hexagonal Au<sub>5</sub>Sb [P-62m, hexagonal] by DFT (r2SCAN) → 450 nm reflectance 59 %, 550 nm reflectance 69 %, 633 nm reflectance 73 %, 650 nm reflectance 74 %
V4BC2 [Cmcm] by DFT (r2SCAN) → 450 nm reflectance 46 %, 550 nm reflectance 53 %, 633 nm reflectance 56 %, 650 nm reflectance 56 %
hexagonal AlMgLa [P-62m, hexagonal] by DFT (r2SCAN) → 450 nm reflectance 62 %, 550 nm reflectance 63 %, 633 nm reflectance 65 %, 650 nm reflectance 65 %
Sc2Mo2Ge2C [C2/m] by DFT (r2SCAN) → 450 nm reflectance 52 %, 550 nm reflectance 50 %, 633 nm reflectance 48 %, 650 nm reflectance 48 %
orthorhombic Ga<sub>2</sub>Ag<sub>4</sub>Cu [Cmmm, orthorhombic] by DFT (r2SCAN) → 450 nm reflectance 69 %, 550 nm reflectance 72 %, 633 nm reflectance 72 %, 650 nm reflectance 72 %
orthorhombic Ag<sub>2</sub>Rh<sub>2</sub>Ca<sub>5</sub> [Cmce, orthorhombic] by DFT (r2SCAN) → 450 nm reflectance 51 %, 550 nm reflectance 51 %, 633 nm reflectance 55 %, 650 nm reflectance 55 %
orthorhombic AlMn [Pnma, orthorhombic] by DFT (r2SCAN) → 450 nm reflectance 49 %, 550 nm reflectance 48 %, 633 nm reflectance 51 %, 650 nm reflectance 52 %
rhombohedral Cu<sub>4</sub>ScSi<sub>2</sub> [R-3m, rhombohedral] by DFT (r2SCAN) → 450 nm reflectance 38 %, 550 nm reflectance 34 %, 633 nm reflectance 60 %, 650 nm reflectance 63 %
tetragonal Al<sub>3</sub>Pd<sub>12</sub>W [P4/mmm, tetragonal] by DFT (r2SCAN) → 450 nm reflectance 61 %, 550 nm reflectance 61 %, 633 nm reflectance 65 %, 650 nm reflectance 65 %
tetragonal Au<sub>2</sub>PdSr<sub>5</sub> [I4/mcm, tetragonal] by DFT (r2SCAN) → 450 nm reflectance 43 %, 550 nm reflectance 62 %, 633 nm reflectance 66 %, 650 nm reflectance 68 %
tetragonal RhSrGeN [P4/nmm, tetragonal] by DFT (r2SCAN) → 450 nm reflectance 33 %, 550 nm reflectance 40 %, 633 nm reflectance 43 %, 650 nm reflectance 42 %
monoclinic Y<sub>6</sub>PTe<sub>3</sub>Se<sub>2</sub> [C2/m, monoclinic] by r²SCAN+rVV10 → 450 nm reflectance 19 %, 550 nm reflectance 26 %, 633 nm reflectance 40 %, 650 nm reflectance 44 %
tetragonal RhFeMg [P4/nmm, tetragonal] by DFT (r2SCAN) → 450 nm reflectance 56 %, 550 nm reflectance 54 %, 633 nm reflectance 57 %, 650 nm reflectance 57 %
orthorhombic Zn<sub>9</sub>Cu<sub>2</sub>Sc<sub>3</sub> [Immm, orthorhombic] by DFT (r2SCAN) → 450 nm reflectance 46 %, 550 nm reflectance 55 %, 633 nm reflectance 68 %, 650 nm reflectance 69 %
tetragonal Ga<sub>3</sub>Pt<sub>4</sub>Ca<sub>2</sub>Ge [P-4m2, tetragonal] by DFT (r2SCAN) → 450 nm reflectance 57 %, 550 nm reflectance 68 %, 633 nm reflectance 69 %, 650 nm reflectance 70 %
orthorhombic Nb<sub>11</sub>Hf [Cmmm, orthorhombic] by DFT (r2SCAN) → 450 nm reflectance 55 %, 550 nm reflectance 50 %, 633 nm reflectance 56 %, 650 nm reflectance 58 %
tetragonal In<sub>5</sub>Mg<sub>2</sub>Sc [I4/mmm, tetragonal] by DFT (r2SCAN) → 450 nm reflectance 72 %, 550 nm reflectance 76 %, 633 nm reflectance 78 %, 650 nm reflectance 78 %
Sr2Cu4ZnGe3 [P-4m2] by DFT (r2SCAN) → 450 nm reflectance 47 %, 550 nm reflectance 57 %, 633 nm reflectance 63 %, 650 nm reflectance 63 %
ScTe5 [Cmcm] by r²SCAN+rVV10 → 450 nm reflectance 37 %, 550 nm reflectance 47 %, 633 nm reflectance 52 %, 650 nm reflectance 52 %
orthorhombic Ga<sub>6</sub>Cu<sub>6</sub>La [Immm, orthorhombic] by DFT (r2SCAN) → 450 nm reflectance 62 %, 550 nm reflectance 67 %, 633 nm reflectance 64 %, 650 nm reflectance 63 %
Y4Bi3As [Cmmm] by r²SCAN+rVV10 → 450 nm reflectance 39 %, 550 nm reflectance 38 %, 633 nm reflectance 39 %, 650 nm reflectance 39 %
SrNiCuGe [R3m] by DFT (r2SCAN) → 450 nm reflectance 37 %, 550 nm reflectance 44 %, 633 nm reflectance 59 %, 650 nm reflectance 59 %
monoclinic Bi<sub>2</sub>Ba [C2/m, monoclinic] by r²SCAN+rVV10 → 450 nm reflectance 45 %, 550 nm reflectance 47 %, 633 nm reflectance 48 %, 650 nm reflectance 48 %
Sr2Ni3Ge5 [Ibam] by DFT (r2SCAN) → 450 nm reflectance 40 %, 550 nm reflectance 45 %, 633 nm reflectance 53 %, 650 nm reflectance 54 %